DFT results

Crystal & Space group & Method & Remark & Result & lab value \\
\hline
Ta2CoAs & P21/m & r2SCAN & - & magnetization 0.14 T; spin polarization at E$_F$ 16 % & - \\
Cs2RbAs2 & C2/c & r2SCAN+rVV10 & - & magnetization 0.059 T; spin polarization at E$_F$ -99 % & - \\
Ba$_4$RhTi$_3$O$_{12}$ & P3m1, no. 156 & r2SCAN & - & magnetization 0.044 T; spin polarization at E$_F$ -99 % & - \\
Cu2P3O9 & C2/m & r2SCAN+U & - & magnetization 0.069 T; spin polarization at E$_F$ -100 % & - \\
EuMg$_2$FeH$_8$ & P$\bar{3}$m1, no. 164 & r2SCAN & - & magnetization 0.74 T; spin polarization at E$_F$ 99 % & - \\
spinel MnV$_2$O$_4$ & - & r2SCAN & the magnetic order is undecided & magnetization 0.46 T & saturation moment per atom 0.293 μB (spinel, 4 K) \\
K$_2$Sr$_2$PuO$_6$ & C2/m, no. 12 & r2SCAN+U & - & magnetization 0.11 T & - \\
Mn4Ni15Ga & P4/mmm & r2SCAN & - & magnetization 1.21 T; spin polarization at E$_F$ -35 % & - \\